First-principles data

At the r2SCAN+rVV10 level, SrSb₂ in No. 11 shows a states at the Fermi level of 0.031 per eV per atom. At the r2SCAN level, Hf₈Pd₃Zn in No. 123 shows a states at the Fermi level of 0.55 per eV per atom.